First-principles data

compound  symmetry  case  functional  Sommerfeld coefficient γ [mJ/(mol K²)]
As₂CoLaNi  -  (100) film, around 8 Å in thickness  PBEsol+DMFT  22.295
Hf₂Mn₃Mo  #166  -  PBEsol+DMFT  49.440
ordered LaNiAs₀.₅P₀.₅  #187  -  PBEsol+DMFT  3.459
Cu₃Ni₄  #139  -  PBEsol+DMFT  62.993
InPd₂Pt₃  #70  under 10 GPa  PBEsol+DMFT  8.232
Co₈Ni  #139  -  PBEsol+DMFT  140.04
TaMoN  P4/nmm  -  PBEsol+DMFT  1.782
Ca₂MgRh₂  #71  -  PBEsol+DMFT  4.710